Task: estimate the r2SCAN+rVV10 result for AgScSe₂(101̄0) (P3̄m1) with a TaO₂(100) (P4₂/mnm) overlayer (remark: this method failed a lab check: work of separation).
Answer: work of separation 0.906 J/m²